Simulation summary

- InGaS2 in R3m, #160: PET-OMAD-S+D3(BJ) (machine-learned potential) unit cell volume (hexagonal axes) 266.0 Å³, number of formula units Z 3